Calculated properties

Within r2SCAN+U, AlFeF6 (R-3, rhombohedral) (at a temperature of 600 K) is found to have a phononic part of the thermal conductivity of 4.3 W/(m K), a κL (isotopically pure) of 4.3 W/(m K), a phonon thermal conductivity for a grain size of 100 nm of 3.9 W/(m K), a lattice component of thermal diffusivity of 1.3 mm²/s, a volumetric specific heat at constant volume of 3.33 MJ/(m³ K) and a heat-capacity-weighted anharmonic linewidth-to-frequency ratio in percent of 4.4.